| compound | symmetry | system | functional | remark | average lattice thermal conductivity at 300 K (BTE, r2SCAN+U) with the atomic mass of one element changed [W/(m·K)] | lattice thermal conductivity along the most conductive direction at 300 K from the Boltzmann transport equation (r2SCAN+U, atomic mass of one element changed) [W/(m·K)] | smallest principal value of the lattice thermal conductivity tensor at 300 K from the Boltzmann transport equation with r²SCAN+U and a modified mass for one element [W/(m·K)] | κ_L,max/κ_L,min at 300 K with the mass of one element modified (r²SCAN+U, BTE) | isotopically pure κ_lat at 300 K (orientational average, phonon BTE, r²SCAN+U, mass substitution on one element) [W/(m·K)] | a-axis lattice thermal conductivity at 300 K (BTE, r2SCAN+U, atomic mass of one element modified) [W/(m·K)] |
|---|---|---|---|---|---|---|---|---|---|---|
| tetragonal NiTiTeO6 | No. 102 | temperature: 300, mass of: Te, mass: 53.0 | Boltzmann equation in r2SCAN+U, with Te's mass set to 53 | without scattering by spins | 17.68 | 18.61 | 17.22 | 1.08 | 18.05 | 17.22 |